formula	symmetry	system	method	remark	result	experimental value
B1 MgO (100) covered by trigonal ZrTe₂ (0001)	-	-	r2SCAN+rVV10	this method failed a lab check: work of separation	ideal work of separation (W_sep) 0.327 J m⁻²	-
monoclinic Ba₃Ni₄Ga₂	C2/m	-	r²SCAN	-	imaginary dielectric function ε2 (interband only) at 0.5 eV 62; imaginary dielectric function ε2 (interband only) at 0.75 eV 34; imaginary dielectric function ε2 (interband only) at 1 eV 26; imaginary dielectric function ε2 (interband only) at 1.25 eV 21; imaginary dielectric function ε2 (interband only) at 1.5 eV 16; imaginary dielectric function ε2 (interband only) at 2 eV 14	-
Sc3Ir2In	P4/mmm	193Ir Mössbauer spectrum	r²SCAN	-	Ir IS vs. Ir metal 1.39 mm/s	-
hexagonal BaSr₄Al₅Sn	P6̄m2	-	r²SCAN	-	unscreened free-electron (Drude) plasma energy 2.52 eV; lowest of the three principal unscreened plasma energies 2.42 eV; energy of the lowest-lying plasmon 11.05 eV; total solar absorptance of an opaque surface 48 %; light transmittance τv of a 10 nm layer 23 %; spectral width of the hyperbolic regime 0.00 eV	-
NaAg4Br5	I4/mmm	+0.8% biaxial strain in the (001) plane	r²SCAN	-	lowest zone-center optical phonon frequency (negative if imaginary) 21.25 cm-1	-
orthorhombic Y₂CoIrGa	Imm2	-	r²SCAN	-	principal component of the electric field gradient at the gallium site 8.52 ×10²¹ V/m²; EFG asymmetry (Ga) 0.93; magnitude of CQ(Ga) 35.2 MHz; highest zero-field quadrupole resonance frequency of the Ga nuclei 20.0 MHz	-
wadeite-type K₂TiSi₃O₉	-	-	r²SCAN	-	highest polar longitudinal optical phonon frequency 1133 cm-1	-
trigonal RbGaUBr₆	P3̄1c	-	r2SCAN+U	-	average volume per atom 41.0 Å³ per atom	-
monoclinic TiTaSe₄	C2/m	-	r2SCAN+rVV10	-	average Bader charge of Ti 1.66 e; average Bader charge of Ta 1.80 e; average Bader charge of Se -0.87 e	-
trigonal AcScWO₆	P312	-	r2SCAN+D3(BJ)	-	lowest zone-center optical phonon frequency (negative if imaginary) 83.66 cm-1; orientationally averaged electronic relative permittivity εr,∞ 4.189; long-wavelength index of refraction (isotropic average) 2.047; extraordinary minus ordinary refractive index -0.126	-
monoclinic C₁₀H₂₈ClN₅O₁₁S	C2	-	r2SCAN+rVV10	-	44 component of the elastic stiffness tensor in Voigt notation 9.7 GPa; 55 component of the elastic stiffness tensor in Voigt notation 9.5 GPa; 66 component of the elastic stiffness tensor in Voigt notation 5.0 GPa; 15 component of the elastic stiffness tensor in Voigt notation 0.8 GPa; 25 component of the elastic stiffness tensor in Voigt notation -0.5 GPa; 35 component of the elastic stiffness tensor in Voigt notation -1.6 GPa	-
Sr2CaWO6	P21/c	holes	HSE06 + spin-orbit coupling	The holes are so heavy that they may hop rather than move in bands, which the calculation assumes	Seebeck coefficient at 900 K and a carrier concentration of 1e+18 cm⁻³ 907 μV/K; Seebeck coefficient at 900 K and a carrier concentration of 1e+19 cm⁻³ 708 μV/K; Seebeck coefficient at 900 K and a carrier concentration of 1e+20 cm⁻³ 510 μV/K; Seebeck coefficient at 900 K and a carrier concentration of 1e+21 cm⁻³ 312 μV/K	-
orthorhombic Rb₂NaTaSe₄	Fddd	-	derived from G0W0@HSE06	-	Eg(G0W0) − Eg(HSE06) 1.04 eV	-
monoclinic PbZnP₂O₇	P2₁/c	-	r2SCAN shifted to the HSE06 gap + spin-orbit coupling	-	refractive index n (λ → ∞) 1.80; optical permittivity ε_opt 3.24; real refractive index (589 nm) 1.83; optical anisotropy Δn in the long-wavelength limit 0.028; double refraction for 589 nm light 0.029; Abbe value 41	-
Ti2InN	P63/mmc	+0.8% biaxial strain in the (10-10) plane	PET-MAD-S 1.6 (machine-learned potential)	-	strain-induced change in total energy 1.400 meV per atom; average in-plane normal stress (+ tensile, − compressive) 2.003 GPa	-
orthorhombic Y₂RuB₆	Pbam	-	r²SCAN	-	PDOS(EF) of yttrium 4d orbitals per eV per atom of Y 0.20; PDOS(EF) of ruthenium 4d orbitals per eV per atom of Ru 0.14; PDOS(EF) of boron 2p orbitals per eV per atom of B 0.032	-
cubic TiCoRhSi	F4̄3m	-	r²SCAN	-	Js 0.45 T; spin polarization P at the Fermi energy 100 %	-
tetragonal CaMg₂Ge	P4/nmm	-	r²SCAN	-	calculated band gap Eg 0.00 eV	-
monoclinic BaMgSnTe₃	P2₁/m	-	HSE06	-	calculated Eg (direct) 2.14 eV; calculated band gap in the presence of spin-orbit coupling 1.96 eV; calculated minimum direct band gap with spin-orbit coupling 2.01 eV	-
monoclinic TeS₂	C2	under 1 GPa	r2SCANh	-	calculated band gap Eg 1.72 eV	-
cubic MgRu₂Sb	Fm3̄m	-	r²SCAN	-	formation energy per atom -0.23 eV/atom	-
monoclinic K₂H₂P₂O₆·H₂O	P2₁/c	-	r2SCAN + spin-orbit coupling	-	valence-band spin splitting Δv 0.00 meV; valence-band spin-splitting coefficient α 0.00 eV Å; conduction-electron spin splitting 0.00 meV; coefficient α of the linear-in-k spin splitting in the conduction band 0.00 eV Å	-
Bi(SO4)F	C2/m	-	r2SCAN shifted to the HSE06 gap + spin-orbit coupling	-	energy at which direct absorption first reaches 1 per micrometre 4.79 eV; calculated energy difference ΔE (absorption onset minus band gap) 0.01 eV; energy at which direct absorption first reaches 10 per micrometre 5.03 eV; 589 nm absorption coefficient due to k-conserving transitions 0.00 per μm; η_max of an ideal 0.5 μm thick solar cell (direct transitions only) 0.0 %	-
anti-K2NiF4-type Ba₄Sb₂O	-	mobile holes (h⁺)	HSE06 + spin-orbit coupling	-	Seebeck coefficient at 300 K and a carrier concentration of 1e+18 cm⁻³ 393 μV/K; Seebeck coefficient at 300 K and a carrier concentration of 1e+19 cm⁻³ 206 μV/K; Seebeck coefficient at 300 K and a carrier concentration of 1e+20 cm⁻³ 64 μV/K; Seebeck coefficient at 300 K and a carrier concentration of 1e+21 cm⁻³ 25 μV/K	-
monoclinic La₆Ge₂PS₃	C2/m	neutral missing phosphorus atom (VP), phosphorus-rich environment	r2SCAN+rVV10	-	formation energy E_f 4.29 eV	-
cubic YScW₄	F4̄3m	-	r²SCAN	-	yttrium 4d occupation number per atom 2.2; yttrium 4d band centre (filled states only, Fermi level at zero) -1.59 eV; scandium 3d occupation number per atom 1.7; scandium 3d band centre (filled states only, Fermi level at zero) -1.20 eV; tungsten 5d occupation number per atom 5.0; tungsten 5d band centre (filled states only, Fermi level at zero) -1.92 eV	-
Tb7MnI12	R-3	-	r2SCAN+rVV10	-	11 component of the elastic stiffness tensor in Voigt notation 45.2 GPa; 12 component of the elastic stiffness tensor in Voigt notation 13.4 GPa; 13 component of the elastic stiffness tensor in Voigt notation 12.4 GPa; 33 component of the elastic stiffness tensor in Voigt notation 34.8 GPa; 44 component of the elastic stiffness tensor in Voigt notation 15.3 GPa; 14 component of the elastic stiffness tensor in Voigt notation 3.5 GPa	-
ZnHgS2	P3m1	on the lattice of ZnHgSe2	Stillinger-Weber (force field)	without LO-TO splitting	top zone-centre optical mode 391 cm-1	-
trigonal InGa₆Sb₂₉	P3m1	-	HSE06	-	calculated band gap Eg 0.00 eV	-
AlB2-type VB₂	P6/mmm	-	rev-vdW-DF2	-	formation energy per atom -0.75 eV/atom	formation enthalpy = -203.76 kJ/mol (298 K)
rhombohedral Hf₂Ru₃Ni	R3̄m	-	LDA	-	density of states within about 0.2 eV of the Fermi energy 1.089 states/eV per atom	-
monoclinic ZnAu₂F₁₂	C2/c	-	r²SCAN	-	shortest Au–F distance 1.88 Å; shortest Zn–F distance 2.02 Å	-